Compound  Symmetry  System  Theory  Remark  Result
CuMg3AlTe5  P3m1  no spin  r²SCAN+rVV10  -  ΔE_f -0.72 eV per atom
KZnInF6  P-31c  -  r2SCAN meta-GGA  -  ΔE_f -2.81 eV per atom
ZnSe (zinc(II) selenide)  F-43m, no. 216  interstitial Fe diffusion, zinc-blende, 2+ charge state, unpaired electrons: 4  r2SCAN meta-GGA  -  three-dimensional migration energy 0.52 eV
Cd8S7Se  P3m1, no. 156  -  AM05  -  ΔE_f -0.59 eV per atom
Ta2Ir2InSb  I-42d  -  r2SCAN meta-GGA  -  magnitude of e²qQ/h at the In site 16.0 MHz; highest NQR transition frequency for In 2.67 MHz; electric field gradient V_zz at Sb 1.17 ×10²¹ V/m²; EFG asymmetry (Sb) 0.00; magnitude of e²qQ/h at the Sb site 15.4 MHz; highest NQR transition frequency for Sb 4.62 MHz
Mn2Ta4Si5  Ibam, no. 72  -  r2SCAN meta-GGA  -  Ta 5d contribution to N(E_F) in states per eV per Ta atom 0.57; Mn 3d contribution to N(E_F) in states per eV per Mn atom 0.53; Si 3p contribution to N(E_F) in states per eV per Si atom 0.095
HfZrO4(001) (P21) [ferroelectric hafnia (100)] deposited on GeAsSe(001) (Pnna)  -  -  r²SCAN+rVV10 with HSE06 band edges  -  hole barrier from HfZrO4 into GeAsSe -1.77 eV; electron barrier from GeAsSe into HfZrO4 1.67 eV
Zn4Au4Ag5  I4/m, no. 87  -  r2SCAN meta-GGA  -  calculated energy gap 0.00 eV
AuMn4S8  F-43m, no. 216  -  r2SCAN meta-GGA  -  logarithmic derivative of the magnetic moment with respect to volume 0.77; bulk modulus B 65.8 GPa
Zn2Te3O8  C2/c  O vacancy, site 8f at 0.08 0.09 0.35  r²SCAN with HSE06 band edges  further charges may be stable  (0/2+) transition level above the valence band 2.18 eV; (0/2+) transition level below the conduction band 2.57 eV
MoKCs2F6  Fm-3m, no. 225  -  r²SCAN+U  -  mean vibrational wavenumber of the Cs sublattice 56 cm^-1; mean vibrational wavenumber of the K sublattice 166 cm^-1; mean vibrational wavenumber of the Mo sublattice 231 cm^-1; mean vibrational wavenumber of the F sublattice 234 cm^-1
Hf4BP3  Pm-3m, no. 221  -  revTPSS  -  mean atomic volume 16.7 Å3/atom
Ti2InC  P63/mmc  -  r2SCAN meta-GGA  -  second-order elastic constant C33 266 GPa; second-order elastic constant C44 93.2 GPa; second-order elastic constant C66 117 GPa
Zn3CdSe4(001) surface  P-4m2, no. 115  outermost layer half a plane of Zn, subsurface Se, Zn, Se and Zn and, on the other side, outermost layer half a plane of Zn, subsurface Se and Cd  r²SCAN+rVV10  -  averaged surface energy E_surf 0.67 J/m²; mean direction-averaged surface stress (tensile positive) -0.1 N/m
Mn12SiP3  P1, no. 1  -  r2SCAN meta-GGA  -  max. atomic-sphere spin moment m_s 3.39 μB
V4NiPd  Cmmm  +3% biaxial strain in the (001) plane, other dimensions held  r2SCAN meta-GGA  -  lowest zone-center optical phonon frequency (negative if imaginary) 78.67 cm^-1
SrNi5Si2  Immm  -  r2SCAN meta-GGA  -  shear modulus 64.5 GPa; elastic modulus (E) 163 GPa; negative ratio of transverse to axial strain 0.26; calculated density 6.49 g/cm^3; bulk modulus B 112 GPa; Ranganathan–Ostoja-Starzewski anisotropy index 0.48
InPd5Ca2Ge2  P4/mbm, no. 127  -  r2SCAN meta-GGA  -  Ca 3d contribution to N(E_F) in states per eV per Ca atom 0.20; Pd 4d contribution to N(E_F) in states per eV per Pd atom 0.23; In 5s contribution to N(E_F) in states per eV per In atom 0.083; In 5p contribution to N(E_F) in states per eV per In atom 0.26; Ge 4s contribution to N(E_F) in states per eV per Ge atom 0.081; Ge 4p contribution to N(E_F) in states per eV per Ge atom 0.52
CuPdO2  Pmna  -  HSE06 hybrid DFT  -  largest unsigned sphere-projected magnetic moment among copper sites 0.72 μB
HfZn2O4  C2/m, no. 12  +1% equibiaxial strain in (010), other strain components zero  r²SCAN+D3(BJ)-ATM  -  calculated lowest direct band-gap energy E_dir 3.275 eV
SbS2  C2/m, no. 12  Va_S, 4i position, fractional coordinates 0.49, 0, 0.68  r²SCAN+rVV10 with HSE06 band edges  further charges may be stable  emission linewidth at 300 K for electron capture by the +1 charge state 0.22 eV
Pt2Hf3SSe9  P3m1, no. 156  -  rVV10  -  lowest zone-center optical phonon frequency (negative if imaginary) 12.89 cm^-1
Cd5TeS4(120) surface  I-4, no. 82  -  r²SCAN+rVV10  -  surface IP 6.02 eV
La2AgIn7  P4mm  -  r2SCAN meta-GGA  -  5d-projected electron count per La site in the occupied bands 2.0; normalized first moment of the occupied La 5d projected density of states about E_F -2.14 eV; 4f-projected electron count per La site in the occupied bands 0.2; normalized first moment of the occupied La 4f projected density of states about E_F -1.18 eV; 4d-projected electron count per Ag site in the occupied bands 9.7; normalized first moment of the occupied Ag 4d projected density of states about E_F -5.56 eV